{"formula": "AlRhPdZn", "sg": "F-43m", "xc": "HSE06", "volume of the unit cell [Å³]": 217.5, "number of formula units Z": 4, "volume per atom [Å³]": 13.59}
{"formula": "AuGa", "sg": "I41/amd", "xc": "r²SCAN-L", "cell volume V [Å³]": 141.6, "number of formula units Z": 4, "volume per atom [Å³]": 17.70}
{"formula": "spinel GeSi2N4", "xc": "HSE06", "cell volume [Å³]": 486.1, "number of formula units Z": 8}
{"formula": "CaLaAlS4", "sg": "P21/m", "xc": "SevenNet-l3i5 (machine-learned potential)", "conventional cell volume [Å³]": 332.6, "number of atoms in the cell": 14}
{"formula": "LaGa6", "sg": "P4/nbm", "xc": "r²SCAN+rVV10", "unit cell volume (14 atoms) [Å³]": 280.4, "volume per atom [Å³]": 20.03}
{"formula": "Mg4Pt2InAl", "sg": "P-6m2", "xc": "PBEsol", "cell volume [Å³]": 148.3, "number of atoms in the cell": 8}
{"formula": "InBNSb", "sg": "R3m", "xc": "PBEsol", "unit cell volume (hexagonal axes, Z = 3) [Å³]": 205.0}
{"formula": "HgSiCSe", "sg": "R3m", "xc": "PBE+D3(BJ)", "volume of the unit cell (hexagonal axes, 12 atoms) [Å³]": 240.4, "volume per atom [Å³]": 20.03}
{"formula": "Eu2RhPd", "sg": "Amm2", "xc": "PBE", "cell volume (8 atoms) [Å³]": 192.2}
{"formula": "Ba2TiNbS6", "sg": "P-3m1", "xc": "PBEsol", "unit cell volume [Å³]": 221.9, "number of atoms in the cell": 10}
{"formula": "isokite (CaMgPO4F)", "xc": "HSE06", "unit cell volume (32 atoms) [Å³]": 367.6}
{"formula": "Ba2(O2)F2", "sg": "C2/m", "xc": "r2SCAN", "unit cell volume [Å³]": 216.2, "number of formula units Z": 2, "volume per atom [Å³]": 18.02}
{"formula": "W3S5Se", "sg": "P3m1", "xc": "r²SCAN+D3(BJ)-ATM", "unit cell volume [Å³]": 167.4, "number of atoms in the cell": 9}
{"formula": "Co5Ni2", "sg": "C2/m", "xc": "PBEsol", "volume of the conventional unit cell (14 atoms) [Å³]": 145.2}
{"formula": "Fe5Si", "sg": "Cmmm", "xc": "PBEsol", "volume of the unit cell [Å³]": 127.7, "number of atoms in the cell": 12}
{"formula": "AgBiO2", "sg": "C2/m", "xc": "SevenNet-l3i5+D3(BJ) (machine-learned potential)", "cell volume V (16 atoms) [Å³]": 294.8}
{"formula": "Sn3Si2C", "sg": "Cm", "xc": "PET-OMAD-S (machine-learned potential)", "cell volume [Å³]": 253.6, "number of formula units Z": 2, "volume per atom [Å³]": 21.13}
{"formula": "Ge9C", "sg": "R3m", "xc": "LDA", "volume of the unit cell (hexagonal axes) [Å³]": 604.0, "number of formula units Z": 3, "volume per atom [Å³]": 20.13}
{"formula": "Cd3Zn", "sg": "Pm-3m", "xc": "PET-OMat-S (machine-learned potential)", "unit-cell volume [Å³]": 84.75, "number of formula units Z": 1}
{"formula": "Cu3AgCd2Ge2S4Se4", "sg": "C2", "xc": "PET-OMat-S (machine-learned potential)", "unit cell volume [Å³]": 729.1, "number of atoms in the cell": 32}
{"formula": "MgZnMo2P4", "sg": "P-3m1", "xc": "r2SCAN", "unit-cell volume [Å³]": 127.3, "number of formula units Z": 1}
{"formula": "BaNi4O8", "sg": "R-3m", "xc": "HSE06", "unit cell volume (hexagonal axes, Z = 3) [Å³]": 526.9, "volume per atom [Å³]": 13.51}
{"formula": "CaLaRu2Sn2", "sg": "P4mm", "xc": "MACE-MPA-0 (machine-learned potential)", "unit-cell volume (6 atoms) [Å³]": 149.9}
{"formula": "Pd3CoPtNi7", "sg": "Pmm2", "xc": "PBEsol", "unit-cell volume (12 atoms) [Å³]": 143.7}